Calculated properties

| Compound | Space group | Case | Theory | Result |
|---|---|---|---|---|
| β-Si3N4 | P63/m | Al on Si's site next to C on Si's site | r2SCAN | lowest obtained energy ΔE_min at 3.89 Å defect spacing and charge -1, measured from the closest-pair configuration 0.24 eV |
| monoclinic ZrO2 | P21/c | Y substituting for Zr neighboring N substituting for O | r2SCAN | lowest obtained energy ΔE_min at 3.88 Å defect spacing and charge -2, measured from the closest-pair configuration -0.18 eV; lowest obtained energy ΔE_min at 4.05 Å defect spacing and charge -2, measured from the closest-pair configuration -0.17 eV; lowest obtained energy ΔE_min at 4.27 Å defect spacing and charge -2, measured from the closest-pair configuration -0.18 eV; lowest obtained energy ΔE_min at 4.4 Å defect spacing and charge -2, measured from the closest-pair configuration -0.19 eV; lowest obtained energy ΔE_min at 4.47 Å defect spacing and charge -2, measured from the closest-pair configuration -0.17 eV; lowest obtained energy ΔE_min at 4.52 Å defect spacing and charge -2, measured from the closest-pair configuration -0.09 eV |